Computed values

| formula | space group | theory | average volume per atom [Å³/atom] |
|---|---|---|---|
| Ag2InBS4 | I-4 | DFT-r2SCAN | 20.2 |